First-principles data

At the r2SCAN meta-GGA level, MnRhSi (Pnma) shows a bulk modulus of 156 GPa.
At the HSE06+SOC level, electrons in the conduction band of Sr3In4Pb (Cmcm) shows a thermoelectric power at 600 K and a carrier density of 1e+18 cm⁻³ of 3 μV K⁻¹, a thermoelectric power at 600 K and a carrier density of 1e+19 cm⁻³ of 3 μV K⁻¹, a thermoelectric power at 600 K and a carrier density of 1e+20 cm⁻³ of 1 μV K⁻¹ and a thermoelectric power at 600 K and a carrier density of 1e+21 cm⁻³ of -17 μV K⁻¹.
At the r2SCAN+rVV10 level, C16H14CdN2O6 (C2/c) shows a N 2p orbital occupancy per atom of 3.6, a mean energy of the filled nitrogen 2p states measured from the valence band edge of -4.19 eV, a H 1s orbital occupancy per atom of 0.6, a mean energy of the filled hydrogen 1s states measured from the valence band edge of -5.99 eV, a Cd 4d orbital occupancy per atom of 10 and a mean energy of the filled cadmium 4d states measured from the valence band edge of -6.17 eV.
According to r2SCAN+rVV10 shifted to the HSE06 gap, CrPSe4 (C2/m) has a calculated excess of the optical onset over the energy gap of 0.33 eV, a threshold energy for direct absorption of 10 per micrometer of 2.21 eV, a direct-transition absorption coefficient α(589 nm) of 5.8 per μm and an ideal solar cell efficiency η (thickness L = 0.5 μm, direct absorption) of 23.5 %.
According to r2SCAN meta-GGA, Sc5Sn3 (P6_3/mcm) has an average on-site harmonic force constant for scandium of 95 N/m and an average on-site harmonic force constant for tin of 120 N/m.
At the optB88-vdW level, LiNi2P2 (I4/mmm) (+4.5% biaxial strain in the (001) plane) shows a minimum optical phonon frequency ω_min at the Γ point (imaginary modes negative) of 96.57 cm^-1.
According to r2SCAN with HSE06 band edges, a manganese atom occupying a tin lattice site (Mn_Sn) in tin(II) oxide carbodiimide (Sn2O(CN2)) (Pccn) (in equilibrium with the phases into which the crystal would decompose) has a formation energy in the -1 charge state with the Fermi level at the valence band maximum of 2.44 eV.
At the r2SCAN meta-GGA level, the (30-31) surface of UPd2Al3 (P6/mmm) shows a surface energy σ of 1.67 J/m2.
According to r2SCAN meta-GGA, YMg2Pt4Al (R-3m) has an unscreened Drude ħω_p of 5.44 eV, a minimum unscreened plasma energy over polarizations of 4.49 eV, a lowest-energy plasmon of 15.06 eV, a −ε′/ε″ (633 nm) of 0.93, a total solar absorptance of an opaque surface of 30 % and a VLT (10 nm film) of 31 %.
At the r2SCAN meta-GGA level, MgTi5Co4 (P4/mmm) shows a mean Bader charge on magnesium atoms of 1.26 e, a mean Bader charge on titanium atoms of 0.88 e and a mean Bader charge on cobalt atoms of -1.41 e.
At the r2SCAN+rVV10 level, RbI2Br4 (Fddd) shows a VLT (10 nm film) of 85 %, a spectral extent of optical hyperbolicity of 1.58 eV and a mean imaginary part of the interband dielectric function from 800 to 2500 nm of 0.62.
At the r2SCAN meta-GGA level, La5As2O10Cl (C2/m) shows a formation energy relative to the convex hull of 0.0 meV/atom, a cohesive energy per atom of 6.18 eV/atom and a crystal density of 5.71 g/cm3.
According to r2SCAN meta-GGA, the Zn 2p core level of stannite-type silver zinc tin sulfide (reference: zinc, in space group 194) has a binding energy relative to the valence band maximum of 1021.53 eV, a chemical shift of the core level of -0.27 eV, an initial-state contribution to the binding energy shift of -1.38 eV and a relaxation contribution to the binding energy shift of 1.11 eV.
At the r2SCAN meta-GGA level, Ti2Ni2GeSi (R3m) shows a formation energy from the elements of -0.79 eV/atom.
According to r2SCAN meta-GGA, LaCu4 (I4/mmm) has a spectral reflectance R(λ) at 450 nm of 51 %, a spectral reflectance R(λ) at 550 nm of 56 %, a spectral reflectance R(λ) at 633 nm of 61 % and a spectral reflectance R(λ) at 650 nm of 61 %.
According to r2SCAN+rVV10, a-Si0.66N0.34 (mass density 2.551 g cm⁻³) (remark: a learned potential made the glass; this method failed its lab check; its conductivities tend to be low) has an Allen-Feldman thermal conductivity at 600 K of 1.03 W/m·K.